Calculated properties

Calculations on Gd2MoO6 (space group I41/acd, No. 142) with DFT (r2SCAN) yield a K/G of 2.43, a longitudinal speed of sound of 5.14 km s⁻¹, a transverse sound velocity of 2.65 km s⁻¹, an average speed of sound of 2.97 km s⁻¹, a Θ_D of 372 K and a κ_min of 1.0 W m-1 K-1.
Calculations on Cs3Be2PaO6 (space group P-3m1, No. 164) with DFT (r2SCAN) yield a K/G of 2.03, a longitudinal speed of sound of 3.90 km s⁻¹, a transverse sound velocity of 2.12 km s⁻¹, an average speed of sound of 2.37 km s⁻¹, a Θ_D of 266 K and a κ_min of 0.65 W m-1 K-1.
Calculations on KCdIrCl6 (space group P312, No. 149) with r2SCAN+rVV10 yield a K/G of 2.46, a longitudinal speed of sound of 3.03 km s⁻¹, a transverse sound velocity of 1.55 km s⁻¹, an average speed of sound of 1.74 km s⁻¹, a Θ_D of 173 K and a κ_min of 0.38 W m-1 K-1.
With DFT (r2SCAN), we obtain for YPd4Au3O12 (space group Im-3, No. 204) (remark: metallic, and in good metals electrons carry most of the heat) a K/G of 4.05, a longitudinal speed of sound of 5.40 km s⁻¹, a transverse sound velocity of 2.33 km s⁻¹, an average speed of sound of 2.63 km s⁻¹, a Θ_D of 348 K and a κ_min of 1.1 W m-1 K-1.
Calculations on Ca2Cr3O8 (space group P-1) with r2SCAN+U yield a K/G of 2.42, a longitudinal speed of sound of 7.44 km s⁻¹, a transverse sound velocity of 3.84 km s⁻¹, an average speed of sound of 4.30 km s⁻¹, a Θ_D of 564 K and a κ_min of 1.6 W m-1 K-1.
Calculations on Ag2HfTe3 (space group P21/m, No. 11) with r2SCAN+rVV10 yield a K/G of 1.71, a longitudinal speed of sound of 2.41 km s⁻¹, a transverse sound velocity of 1.38 km s⁻¹, an average speed of sound of 1.54 km s⁻¹, a Θ_D of 150 K and a κ_min of 0.31 W m-1 K-1.
With r2SCAN+rVV10, we obtain for o-SiP2 (space group Pnma, No. 62) a K/G of 1.31, a longitudinal speed of sound of 5.19 km s⁻¹, a transverse sound velocity of 3.19 km s⁻¹, an average speed of sound of 3.52 km s⁻¹, a Θ_D of 383 K and a κ_min of 0.86 W m-1 K-1.
With r2SCAN+rVV10, we obtain for CoOs(NH3)6(SCN)6 (space group P-1, No. 2) a K/G of 3.27, a longitudinal speed of sound of 3.66 km s⁻¹, a transverse sound velocity of 1.71 km s⁻¹, an average speed of sound of 1.92 km s⁻¹, a Θ_D of 254 K and a κ_min of 0.78 W m-1 K-1.